Task: estimate the r²SCAN result for ZrCuGa2 [P4/mmm].
Answer: Cu quadrupolar coupling magnitude 13.4 MHz, Cu NQR frequency ν_NQR (highest line) 6.71 MHz, electric field gradient V_zz at Ga 8.95 ×10²¹ V/m², EFG asymmetry (Ga) 0.43, Ga quadrupolar coupling magnitude 37.0 MHz and Ga NQR frequency ν_NQR (highest line) 19.1 MHz

Q: What does r2SCAN+rVV10 give for Pb6LaO7Cl [C2/m, no. 12]?
A: The Cl quadrupolar coupling magnitude is 1.00 MHz and the Cl NQR frequency ν_NQR (highest line) is 0.555 MHz.

Task: estimate the r²SCAN result for Mg2Ta2O7 [P-1, no. 2].
Answer: Ta quadrupolar coupling magnitude 716 MHz and Ta NQR frequency ν_NQR (highest line) 141 MHz

Q: What does r²SCAN give for Hf2SbAs [R3m]?
A: The As quadrupolar coupling magnitude is 13.3 MHz and the As NQR frequency ν_NQR (highest line) is 6.64 MHz.

Task: estimate the r²SCAN result for HfNbAu [P4/nmm, no. 129].
Answer: Nb quadrupolar coupling magnitude 52.0 MHz and Nb NQR frequency ν_NQR (highest line) 8.67 MHz

Q: What does r²SCAN give for CaPdCuZn [R3m, no. 160]?
A: The Pd quadrupolar coupling magnitude is 132 MHz, the Pd NQR frequency ν_NQR (highest line) is 39.5 MHz, the electric field gradient V_zz at Cu is 5.77 ×10²¹ V/m², the EFG asymmetry (Cu) is 0.00, the Cu quadrupolar coupling magnitude is 30.7 MHz and the Cu NQR frequency ν_NQR (highest line) is 15.3 MHz.

Q: What does r²SCAN give for ZrNiRhPt [Pmmm, no. 47]?
A: The Ni quadrupolar coupling magnitude is 4.52 MHz, the Ni NQR frequency ν_NQR (highest line) is 2.42 MHz, the electric field gradient V_zz at Rh is -6.90 ×10²¹ V/m² and the EFG asymmetry (Rh) is 0.60.

Q: What does r²SCAN give for La2PdGa4Al3 [P-4m2, no. 115]?
A: The Pd quadrupolar coupling magnitude is 26.0 MHz and the Pd NQR frequency ν_NQR (highest line) is 7.81 MHz.

Q: What does r²SCAN give for ScHf2Ru4Al [R-3m, no. 166]?
A: The Hf quadrupolar coupling magnitude is 102 MHz, the Hf NQR frequency ν_NQR (highest line) is 21.8 MHz, the electric field gradient V_zz at Al is -0.55 ×10²¹ V/m², the EFG asymmetry (Al) is 0.00, the Al quadrupolar coupling magnitude is 1.94 MHz and the Al NQR frequency ν_NQR (highest line) is 0.583 MHz.

Q: What does r²SCAN give for NaLaScSbO6 [Pc, no. 7]?
A: The La quadrupolar coupling magnitude is 56.0 MHz, the La NQR frequency ν_NQR (highest line) is 11.8 MHz, the electric field gradient V_zz at Sc is 0.36 ×10²¹ V/m², the EFG asymmetry (Sc) is 0.17, the Sc quadrupolar coupling magnitude is 1.89 MHz and the Sc NQR frequency ν_NQR (highest line) is 0.403 MHz.

Q: What does r²SCAN give for BiCuMgS3 [P21/m]?
A: The Cu quadrupolar coupling magnitude is 30.2 MHz, the Cu NQR frequency ν_NQR (highest line) is 15.4 MHz, the electric field gradient V_zz at Mg is -1.90 ×10²¹ V/m², the EFG asymmetry (Mg) is 0.10, the Mg quadrupolar coupling magnitude is 9.12 MHz and the Mg NQR frequency ν_NQR (highest line) is 2.73 MHz.

Q: What does r²SCAN give for Pd2MnGa [I4/mmm, no. 139]?
A: The Mn quadrupolar coupling magnitude is 2.90 MHz, the Mn NQR frequency ν_NQR (highest line) is 0.871 MHz, the electric field gradient V_zz at Ga is 0.60 ×10²¹ V/m², the Ga quadrupolar coupling magnitude is 2.46 MHz and the Ga NQR frequency ν_NQR (highest line) is 1.23 MHz.